First-principles data

Ta<sub>2</sub>Nb<sub>3</sub>C<sub>4</sub> (C2/m, no. 12)
functional: r2SCAN
partial DOS of Ta 5d states at E<sub>F</sub> per eV and Ta atom: 0.44
partial DOS of Nb 4d states at E<sub>F</sub> per eV and Nb atom: 0.36
partial DOS of C 2p states at E<sub>F</sub> per eV and C atom: 0.10

RbGa3S5 (P21/c)
functional: HSE06
calculated VBM–CBM gap: 3.78 eV

CdIn<sub>4</sub>P<sub>4</sub>Se (R3m, no. 160), at 600 K
functional: r2SCAN+rVV10
phonon thermal conductivity along the a axis: 5.9 W/(m K)
κ<sub>L</sub>,b: 5.9 W/(m K)
lattice thermal conductivity κ<sub>l</sub> in the c direction: 3.5 W/(m K)

Ag<sub>3</sub>PtF<sub>7</sub> (Cm, no. 8)
functional: r2SCAN
bulk modulus K: 48 GPa